CrMn2Ir3 in Amm2 by MACE-MPA-0 (machine-learned potential) -> formation energy from the elements -0.20 eV atom⁻¹
Ba$_2$PtGa in R3m by TM (remark: doubtful: it includes the strain energy of another functional's geometry) -> formation energy from the elements -0.56 eV atom⁻¹
GdNi2P2 in I4/mmm by r2SCAN meta-GGA (remark: doubtful: it includes the strain energy of another functional's geometry) -> formation energy from the elements -1.07 eV atom⁻¹
La$_6$Rh$_4$Ag in Cmcm by r2SCAN meta-GGA -> formation energy from the elements -0.63 eV atom⁻¹
orthorhombic silicon(IV) sulfide by DFT (PBE) -> formation energy from the elements -0.68 eV atom⁻¹; vs expt.: formation enthalpy = -0.8658 eV/atom (298 K)
La3Cu2Ga9 in Immm by r2SCAN meta-GGA -> formation energy from the elements -0.55 eV atom⁻¹
K$_2$CuAuI$_6$ in I4/mmm by DFT (PBEsol) -> formation energy from the elements -0.80 eV atom⁻¹
Hf2Ni2Ga in P4/mbm by r2SCAN meta-GGA -> formation energy from the elements -0.57 eV atom⁻¹